When Au3Ru (space group P-6m2) is calculated with DFT-PBEsol, the lowest zone-centre optic mode frequency (negative when imaginary) is 31.49 cm-1.

We ran DFT (r2SCAN) on rhombohedral Bi (space group R-3m) (uniaxial [1-100] strain of +3%) and found that its lowest zone-centre optic mode frequency (negative when imaginary) is 62.36 cm-1.